First-principles data

| Formula | Space group | Method | Highest vibration at Γ, without the longitudinal shift [cm⁻¹] | Lowest optical vibration [cm⁻¹] | Root-mean-square frequency of the vibrations [cm⁻¹] |
|---|---|---|---|---|---|
| B10BePa2 | Cmmm | r²SCAN | 1352 | 70 | 643 |